Computed values

Formula, Space group, Functional, Remark, Result
MgMn6O12, Cc, r2SCAN+U, -, unit cell volume (Z = 4) 787.4 Å³
SnGeSTe, "Pmn2₁, orthorhombic", rev-vdW-DF2, -, unit cell volume 212.5 Å³; number of formula units Z 2
CdHgZn2S4, Fmm2, HSE06, -, unit cell volume 726.6 Å³; number of formula units Z 4
CePtPO, "P4/nmm, tetragonal", PBEsol, -, unit cell volume 125.7 Å³; number of atoms in the cell 8; volume per atom 15.71 Å³
In6PSb5, C2/m, MACE-MPA-0 (machine-learned potential), -, unit cell volume (24 atoms) 657.0 Å³; volume per atom 27.38 Å³
B3 aluminium arsenide, -, r2SCAN, -, unit cell volume 182.9 Å³; number of formula units Z 4; volume per atom 22.86 Å³
C₂₆H₃₂N₂O₁₃, "C2, monoclinic", r2SCAN+rVV10, -, unit cell volume (146 atoms) 1337 Å³
HfMnRhFe, "P4̄2m, tetragonal", r2SCAN, doubtful, unit cell volume (16 atoms) 241.0 Å³; volume per atom 15.06 Å³
Co₂Ni₇, "P3̄1m, trigonal", EAM (force field), -, unit cell volume (Z = 1) 98.60 Å³; volume per atom 10.96 Å³
Be₃HgS₃Se, "R3m, rhombohedral", LDA, -, "unit cell volume (hexagonal axes, 24 atoms) 402.8 Å³"
In₅GaPSb₂As₃, "Cm, monoclinic", PBE, -, unit cell volume 723.7 Å³; number of atoms in the cell 24; volume per atom 30.16 Å³
W₄CrFePtCu, "P1̄, triclinic", r2SCAN, -, unit cell volume (80 atoms) 1170 Å³; volume per atom 14.62 Å³
MoRu3Os4, P-6m2, r2SCAN, -, unit cell volume 111.9 Å³; number of formula units Z 1; volume per atom 13.99 Å³
BaAu, "P6₃/mmc, hexagonal", LDA, -, unit cell volume 298.5 Å³; number of atoms in the cell 8
TaRu, "Imma, orthorhombic", PBEsol, -, unit cell volume 124.7 Å³; number of formula units Z 4; volume per atom 15.59 Å³
CdAlON, "Pmc2₁, orthorhombic", r2SCAN, -, unit cell volume (Z = 2) 102.0 Å³; volume per atom 12.75 Å³
Ba₃Mg₂Cu₂As₄, "P3̄m1, trigonal", PBE0, -, unit cell volume 285.1 Å³; number of formula units Z 1
Ta₂Cu₂Si₂AsP, "P4mm, tetragonal", HISS+SOC, -, unit cell volume 115.1 Å³; number of atoms in the cell 8
BaAg₂Ge₂, "I4/mmm, tetragonal", PBEsol, -, unit cell volume 221.1 Å³; number of formula units Z 2
ScLa2InO6, R3, PBEsol, -, "unit cell volume (hexagonal axes, 30 atoms) 411.0 Å³"
Ba₆Bi₃Se₂, "I4/mmm, tetragonal", MACE-MPA-0 (machine-learned potential), -, unit cell volume 1063 Å³; number of formula units Z 2; volume per atom 48.33 Å³
Tm₃Sb₅O₁₂, "I4̄3m, cubic", r2SCAN, -, unit cell volume 1215 Å³; number of atoms in the cell 80
OsN3O3Br, P63mc, rVV10, -, unit cell volume (Z = 2) 301.0 Å³
Al2AsSb, P3m1, PET-OMAD-S+D3(BJ) (machine-learned potential), -, unit cell volume 200.7 Å³; number of atoms in the cell 8; volume per atom 25.09 Å³